Computed values

Formula & Symmetry & Case & Theory & out-of-plane strain ε_⊥ for the (0001) orientation [%] \\
\hline
WTiCSi & No. 160 & under biaxial strain of -2.4% in the (0001) plane & r²SCAN & 2.897 \\